{"compound": "YGa3B3O12H3", "space_group": "R3, #146", "method": "DFT-r2SCAN", "cell volume (hexagonal axes) [Å³]": 590.0, "number of formula units Z": 3, "volume per atom [Å³]": 8.940}
{"compound": "Sr3PdIn3Sn2", "space_group": "P-62m", "method": "DFT-r2SCAN", "cell volume (Z = 1) [Å³]": 252.5}